| compound | symmetry | system | functional | formation energy calculated with the BEEF-vdW functional [eV/atom] | BEEF-vdW ensemble spread in E_form [eV/atom] | ensemble error estimate for the energy with respect to the mixture of competing phases [meV atom⁻¹] | fraction of the ensemble in which it is lower in energy than the mixture of competing phases [%] |
|---|---|---|---|---|---|---|---|
| MoTcP2 | P-6m2 | compare: mixture | BEEF-vdW | -0.555 | 0.156 | 16 | 1 |
| Be3OC2N4 | P3m1 | compare: mixture | BEEF-vdW | -0.805 | 0.196 | 12 | 0.0 |